Calculated properties

WO2Cl2 (Pmc21) was studied in r2SCAN and r2SCAN+rVV10, where its largest electro-optic tensor element r_ij equals 28.1 pm/V, its (n³r)_max equals 206 pm/V and its max. EO figure of merit n³r/ε_r (ε_r parallel to the field) equals 23.3 pm/V.
Within DFT-r2SCAN, YScO3 (P63cm) is found to have a largest electro-optic tensor element r_ij of 1.67 pm/V, a (n³r)_max of 13.9 pm/V and a max. EO figure of merit n³r/ε_r (ε_r parallel to the field) of 0.74 pm/V.
defect chalcopyrite ZnGa₂Se₄ was studied in DFT-r2SCAN, where its largest electro-optic tensor element r_ij equals 3.85 pm/V, its (n³r)_max equals 67.2 pm/V and its max. EO figure of merit n³r/ε_r (ε_r parallel to the field) equals 6.89 pm/V.
orthorhombic LiGaS₂ (No. 33) was studied in DFT-r2SCAN, where its largest electro-optic tensor element r_ij equals 1.38 pm/V, its (n³r)_max equals 13.7 pm/V and its max. EO figure of merit n³r/ε_r (ε_r parallel to the field) equals 1.82 pm/V.
Within DFT-r2SCAN, gamma-PbGe₄O₉ is found to have a largest electro-optic tensor element r_ij of 5.77 pm/V, a (n³r)_max of 42.3 pm/V and a max. EO figure of merit n³r/ε_r (ε_r parallel to the field) of 2.81 pm/V.